crystal; case; method; remark; result
a-O₆₀Y₄₀; substitutional gold on the yttrium site (Au_Y); HSE06; "this method missed its lab check; a learned potential made the glass"; "1σ site-to-site variation in the vertical trap level above EV, charge state change 0 to -1 0.25 eV; 1σ site-to-site variation in the vertical trap level above EV, charge state change -1 to 0 0.36 eV; 1σ site-to-site variation in the vertical trap level above EV, charge state change -1 to -2 0.39 eV; 1σ site-to-site variation in the vertical trap level above EV, charge state change -2 to -1 0.21 eV"
a-O₆₀Sn₂₀Zn₂₀; substitutional hafnium on the tin site (Hf_Sn); HSE06; "this method missed its lab check; a learned potential made the glass; only 2 of 6 sites gave a value"; 1σ site-to-site variation in the vertical trap level above EV, charge state change 0 to +1 0.07 eV
a-Nb₂₈.₅₇O₇₁.₄₃; oxygen self-interstitial (Oᵢ); HSE06; "this method missed its lab check; a learned potential made the glass"; "1σ site-to-site variation in the vertical trap level above EV, charge state change +1 to 0 0.49 eV; 1σ site-to-site variation in the vertical trap level above EV, charge state change 0 to +1 0.08 eV; 1σ site-to-site variation in the vertical trap level above EV, charge state change -1 to -2 0.31 eV"
a-Hf₁₆.₆₇O₆₆.₆₇Si₁₆.₆₇; fluorine interstitial (Fᵢ); HSE06; "this method missed its lab check; a learned potential made the glass; only 3 of 6 sites gave a value"; 1σ site-to-site variation in the vertical trap level above EV, charge state change 0 to -1 0.11 eV
a-Al₄₀O₆₀; nickel interstitial (Niᵢ); HSE06; "this method missed its lab check; a learned potential made the glass"; "1σ site-to-site variation in the vertical trap level above EV, charge state change +3 to +2 0.35 eV; 1σ site-to-site variation in the vertical trap level above EV, charge state change +2 to +1 0.34 eV; 1σ site-to-site variation in the vertical trap level above EV, charge state change +1 to +2 0.21 eV; 1σ site-to-site variation in the vertical trap level above EV, charge state change 0 to +1 0.29 eV"
a-N₀.₅₇₁₄Si₀.₄₂₈₆; substitutional barium on the silicon site (Ba_Si); HSE06; "this method missed its lab check in oxides; a learned potential made the glass; only 2 of 6 sites gave a value"; 1σ site-to-site variation in the vertical trap level above EV, charge state change -2 to -1 0.23 eV
amorphous La2Si2O7; Re on Si's site; HSE06; "this method missed its lab check; a learned potential made the glass"; "1σ site-to-site variation in the vertical trap level above EV, charge state change 0 to -1 0.45 eV; 1σ site-to-site variation in the vertical trap level above EV, charge state change -1 to 0 0.55 eV"
a-O₇₅W₂₅; substitutional cobalt on the tungsten site (Co_W); HSE06; "this method missed its lab check; a learned potential made the glass; only 3 of 6 sites gave a value"; "1σ site-to-site variation in the vertical trap level above EV, charge state change -1 to -2 0.24 eV; 1σ site-to-site variation in the vertical trap level above EV, charge state change -2 to -1 0.55 eV"